First-principles data

[HSE06] InMnVF6 (P312) (remark: another spin order may be lower): magnetic moment = 7.00 μB per formula unit
[r2SCAN+rVV10] SrAl2Te4 (P4/nbm): net magnetic moment = 0.00 μB/formula unit
[BEEF-vdW] CdCl2-type NiCl2 (remark: in its own antiferromagnetic order): magnetic moment = 0.00 μB/formula unit
[r²SCAN] CsGa4O(OH)3F8 (Pm): net magnetisation per formula unit = 0.00 μB
[r²SCAN] Y12Fe5C15 (P-62m): magnetic moment per formula unit = 0.00 μB
[PBE+U] BaGdFe4O7 (P21): total spin moment = 8.00 μB per formula unit
[HISS] UPtGa (P-62m) (remark: other calculations of this phase find no net moment): net magnetisation per formula unit = 2.19 μB
[r2SCAN+D3(BJ)] VSn4S6Se4 (P3m1) (remark: another spin order may be lower): total magnetic moment = 1.00 μB per formula unit
[PW91] CaCu5-type LaNi5 (P6/mmm): total spin moment = 1.42 μB/formula unit
[r²SCAN] PrAg2Al3 (P6/mmm) (remark: 4f moments left out): net moment per formula unit = 0.00 μB
[r2SCAN+rVV10] Y2Zr2O2N2I3F (C2/m): total spin moment per formula unit = 0.00 μB
[r2SCAN+rVV10] Sc2TlC (P63/mmc): total magnetic moment = 0.00 μB per formula unit
[r2SCAN+U] Y3MnO6 (P-1) (remark: the magnetic order is undecided): net magnetic moment = 4.0 μB/formula unit
[r²SCAN] Hf3GaN (Pm-3m): magnetic moment = 0.00 μB/formula unit
[HSE06] perovskite LuGaO3 (Pnma): magnetic moment per formula unit = 0.00 μB
[r2SCAN+U] Mg2VO3 (Ibam): net magnetisation per formula unit = 0.00 μB
[r²SCAN] RbNb2O4 (Pmm2): total spin moment = 0.30 μB per formula unit
[HSEsol] Ra2SbBr (Fm-3m): net moment = 0.00 μB/formula unit
[r2SCAN+rVV10] HgBeO2 (P21): magnetic moment = 0.00 μB per formula unit
[r²SCAN] CsLa4AlTiTa4O20 (P-1): magnetic moment = 0.00 μB/formula unit
[r²SCAN] Cr3PtN (P-4m2): net magnetic moment = 0.00 μB/formula unit
[HSE06] AuCu3-type LuPt3: total magnetic moment = 0.37 μB per formula unit
[r2SCAN+U] BaGdMo2O6 (P-1): total spin moment = 6.0 μB per formula unit
[r²SCAN] SrBeGeO4 (P63): magnetic moment = 0.00 μB per formula unit